First-principles data

Calculations on aluminium antimonate (AlSbO$_4$) (I4$_1$md, #109) with DFT (r2SCAN) yield a formation energy of -2.31 eV per atom. With DFT (r2SCAN), we obtain for RbHTe (P$\bar{3}$m1, #164) a formation energy of -0.61 eV per atom. Calculations on barium hafnium oxide (Ba$_2$HfO$_4$) (I4/mmm, #139) with PET-OMAD-S (machine-learned potential) yield a bulk modulus of 114 GPa. With DFT-PBEsol, we obtain for InAlNSb (R3m) (on the lattice of InGaNSb) (remark: doubtful) a ⟨v$_F$⟩ of 4.154 10⁵ m/s and a ρ$_{0λ}$ along c of 57.26 10⁻¹⁶ Ω m². With DFT (r2SCAN), we obtain for YPd$_2$Ga intermetallic (Pnma, #62) a mass density of 8.47 g/cc, an energy above the lowest-energy combination of other phases of -14 meV atom⁻¹, a cohesive energy E$_c$ of 4.71 eV per atom and a total density of states (TDOS) at E$_F$ of 0.57 per eV per atom. With DFT (r2SCAN), we obtain for calcium zinc silicide (CaZn$_2$Si$_2$) (I4/mmm, #139) a volume per atom of 17.9 A^3/atom. Calculations on InAlPAs (Pmm2, #25) (under uniaxial strain of +1% in the [001] direction) with DFT-PBEsol (remark: doubtful) yield an ε(0) of 13.2. Calculations on barium gold phosphide (BaAuP) (P6$_3$/mmc, #194) with r2SCAN+rVV10 yield a bulk modulus of 68 GPa.